Q: What does r2SCAN meta-GGA give for Cu4AgZn8 in I4/mmm, No. 139?
A: The shear modulus is 52.3 GPa, the Young's modulus is 135 GPa, the Poisson ratio is 0.29, the density is 8.25 g/cm³, the hydrostatic bulk modulus is 110 GPa and the universal anisotropy index is 0.41.

Task: estimate the r2SCAN meta-GGA result for Mn3CoP4 in Pm, No. 6.
Answer: shear modulus 119 GPa and Young's modulus 270 GPa

Task: estimate the r2SCAN meta-GGA result for Sr2NiRhSn4 in Amm2, No. 38.
Answer: shear modulus 29.6 GPa, Young's modulus 76.2 GPa, Poisson ratio 0.29, density 6.96 g/cm³, hydrostatic bulk modulus 56.8 GPa and universal anisotropy index 0.84

Q: What does r2SCAN meta-GGA give for Sr2InGe2 in P4/mbm, No. 127?
A: The shear modulus is 31.7 GPa, the Young's modulus is 76.3 GPa, the Poisson ratio is 0.20, the density is 5.29 g/cm³, the hydrostatic bulk modulus is 42.2 GPa and the universal anisotropy index is 0.77.

Q: What does r2SCAN+rVV10 give for Sr5Ta4O15 in P-3m1, No. 164?
A: The shear modulus is 68 GPa and the Young's modulus is 177 GPa.

Task: estimate the r2SCAN meta-GGA result for Fe3NiSi in P2_13, No. 198.
Answer: shear modulus 83.8 GPa, Young's modulus 219 GPa, Poisson ratio 0.30, density 7.31 g/cm³, hydrostatic bulk modulus 186 GPa and universal anisotropy index 0.00

Q: What does r2SCAN meta-GGA give for PbCuF6 in P-1, No. 2?
A: The shear modulus is 21.2 GPa, the Young's modulus is 49.5 GPa, the Poisson ratio is 0.17, the density is 5.79 g/cm³, the hydrostatic bulk modulus is 21.0 GPa and the universal anisotropy index is 3.8.

Task: estimate the r2SCAN+rVV10 result for Sr3As4 in Fdd2, No. 43.
Answer: shear modulus 26 GPa and Young's modulus 65 GPa

Q: What does r2SCAN meta-GGA give for LaNi2Sn in Pmma, No. 51?
A: The shear modulus is 24.6 GPa, the Young's modulus is 66.7 GPa, the Poisson ratio is 0.36, the density is 7.87 g/cm³, the hydrostatic bulk modulus is 76.1 GPa and the universal anisotropy index is 4.5.

Q: What does r2SCAN meta-GGA give for Ti3W2ReSi12 in P2?
A: The shear modulus is 153 GPa and the Young's modulus is 363 GPa.

Task: estimate the r2SCAN meta-GGA result for niobium diphosphide in C2/m, No. 12.
Answer: shear modulus 111 GPa, Young's modulus 271 GPa, Poisson ratio 0.22, density 5.33 g/cm³, hydrostatic bulk modulus 159 GPa and universal anisotropy index 0.27
Measurements on it find a density of 5.392 g/cm³ (X-ray).

Task: estimate the r2SCAN meta-GGA result for Cu2AlSe3 in Cc.
Answer: shear modulus 24 GPa and Young's modulus 64 GPa

Q: What does r2SCAN+rVV10 give for Ti3TeS8 in R-3m?
A: The shear modulus is 21.7 GPa, the Young's modulus is 54.7 GPa, the Poisson ratio is 0.26, the density is 3.43 g/cm³, the hydrostatic bulk modulus is 28.4 GPa and the universal anisotropy index is 10.

Task: estimate the r2SCAN+rVV10 result for PbTe3 in P4/mmm.
Answer: shear modulus 13.7 GPa, Young's modulus 37.6 GPa, Poisson ratio 0.37, density 7.40 g/cm³, hydrostatic bulk modulus 49.3 GPa and universal anisotropy index 16

Q: What does r2SCAN meta-GGA give for CsNa3Li12Si4O16 in I4/m, No. 87?
A: The shear modulus is 43 GPa and the Young's modulus is 109 GPa.

Task: estimate the r2SCAN meta-GGA result for PrPd2Al in Pnma.
Answer: shear modulus 31.8 GPa, Young's modulus 86.4 GPa, Poisson ratio 0.36, density 8.07 g/cm³, hydrostatic bulk modulus 99.3 GPa and universal anisotropy index 0.54

Q: What does r2SCAN+U give for VTcO4 in I4_1md, No. 109?
A: The shear modulus is 114.3 GPa and the Young's modulus is 298 GPa.

Task: estimate the r2SCAN meta-GGA result for AgGaSeS in Cc.
Answer: shear modulus 18.6 GPa, Young's modulus 50.7 GPa, Poisson ratio 0.36, density 5.19 g/cm³, hydrostatic bulk modulus 60.3 GPa and universal anisotropy index 0.79

Q: What does r2SCAN meta-GGA give for Ti3TaN4 in Pm-3m?
A: The shear modulus is 195 GPa, the Young's modulus is 484 GPa, the Poisson ratio is 0.24, the density is 8.06 g/cm³, the hydrostatic bulk modulus is 313 GPa and the universal anisotropy index is 0.37.

Task: estimate the r2SCAN meta-GGA result for Ba2HfOS3 in Immm, No. 71.
Answer: shear modulus 38.8 GPa, Young's modulus 99.1 GPa, Poisson ratio 0.28, density 5.53 g/cm³, hydrostatic bulk modulus 72.8 GPa and universal anisotropy index 1.4

Q: What does r2SCAN+rVV10 give for InSnAsSe in P3m1, No. 156?
A: The shear modulus is 18.3 GPa, the Young's modulus is 45.8 GPa, the Poisson ratio is 0.25, the density is 5.52 g/cm³, the hydrostatic bulk modulus is 25.3 GPa and the universal anisotropy index is 2.5.

Q: What does r2SCAN meta-GGA give for Mg3Mn2Al3 in P4/mmm, No. 123?
A: The shear modulus is 42 GPa and the Young's modulus is 105 GPa.

Q: What does r2SCAN+rVV10 give for GaAsSe in P-3m1, No. 164?
A: The shear modulus is 21 GPa and the Young's modulus is 51 GPa.

Q: What does r2SCAN meta-GGA give for Ba5Al5Si in P-6m2, No. 187?
A: The shear modulus is 18.7 GPa, the Young's modulus is 47.2 GPa, the Poisson ratio is 0.26, the density is 4.09 g/cm³, the hydrostatic bulk modulus is 32.6 GPa and the universal anisotropy index is 0.05.

Q: What does r2SCAN+U give for molybdenum ferrite in C2/m, No. 12?
A: The shear modulus is 57 GPa and the Young's modulus is 155 GPa.

Q: What does r2SCAN meta-GGA give for MgZrTeO6 in P-31c, No. 163?
A: The shear modulus is 59.8 GPa, the Young's modulus is 154 GPa, the Poisson ratio is 0.29, the density is 5.22 g/cm³, the hydrostatic bulk modulus is 112 GPa and the universal anisotropy index is 0.66.

Q: What does r2SCAN meta-GGA give for Na6H5F in C2/m, No. 12?
A: The shear modulus is 23.3 GPa, the Young's modulus is 54.8 GPa, the Poisson ratio is 0.17, the density is 1.67 g/cm³, the hydrostatic bulk modulus is 28.0 GPa and the universal anisotropy index is 0.03.

Q: What does r2SCAN meta-GGA give for Y4CuS2 in Cmcm?
A: The shear modulus is 42.7 GPa, the Young's modulus is 108 GPa, the Poisson ratio is 0.26, the density is 4.84 g/cm³, the hydrostatic bulk modulus is 76.0 GPa and the universal anisotropy index is 0.32.

Task: estimate the r2SCAN meta-GGA result for La4OsCI2 in P-3m1, No. 164.
Answer: shear modulus 25 GPa and Young's modulus 64 GPa

Q: What does r2SCAN meta-GGA give for Pt3Cd in Pm-3m, No. 221?
A: The shear modulus is 55 GPa and the Young's modulus is 153 GPa.

Q: What does r2SCAN meta-GGA give for VCo4Ge2 in R-3m, No. 166?
A: The shear modulus is 71.4 GPa, the Young's modulus is 187 GPa, the Poisson ratio is 0.31, the density is 8.21 g/cm³, the hydrostatic bulk modulus is 166 GPa and the universal anisotropy index is 0.53.

Task: estimate the r2SCAN meta-GGA result for La2Ni4CuAs3 in P-4m2, No. 115.
Answer: shear modulus 52.9 GPa, Young's modulus 139 GPa, Poisson ratio 0.32, density 8.01 g/cm³, hydrostatic bulk modulus 127 GPa and universal anisotropy index 0.36